cesium nickel osmium oxide CsNiOs2O8 in P-1 by r2SCAN+U -> magnetic moment per atom 0.1 μ_B/atom
CuAlTe2 in Pmc21 by r2SCAN meta-GGA -> magnetic moment per atom 0.0 μ_B/atom
Ba4ZnGa intermetallic in P4/mmm by r2SCAN+rVV10 -> magnetic moment per atom 0.0 μ_B/atom
O8 Pa1 Si2 Th1 in I-4m2 by r2SCAN meta-GGA -> magnetic moment per atom 0.0 μ_B/atom
Pr2CuGa3 intermetallic in P3m1 by GGA-PBEsol (remark: 4f moments left out) -> magnetic moment per atom 0.0 μ_B/atom
wolframite nickel tungstate, -1.5% isotropic strain within the (100) plane by BLYP+U (remark: not the ground state) -> magnetic moment per atom 0.3 μ_B/atom
BaMgFeF7 in P21/c by r2SCAN+U -> magnetic moment per atom 0.0 μ_B/atom
Sc3CoGe3 in C2/m by r2SCAN meta-GGA -> magnetic moment per atom 0.0 μ_B/atom
F2 Ru1 S1 in P21/m by r2SCAN+rVV10 (remark: the magnetic order is undecided) -> magnetic moment per atom 0.1 μ_B/atom
MnSb4O6Cl2 in P212121 by r2SCAN+U -> magnetic moment per atom 0.2 μ_B/atom
thallium cobalt iron fluoride TlCoFeF6 in P-1 by r2SCAN+U -> magnetic moment per atom 0.0 μ_B/atom
barium copper mercury fluoride BaCuHg2F8 in P-1 by r2SCAN meta-GGA -> magnetic moment per atom 0.0 μ_B/atom